Calculated properties

Task: estimate the TM result for LiPd₂Au₉ (space group P3̄m1, No. 164).
Answer: unit-cell volume 195.7 Å³ and number of atoms in the cell 12

Q: What does r2SCAN give for Ti2Fe (space group I4/mcm)?
A: The unit-cell volume (Z = 4) is 185.6 Å³.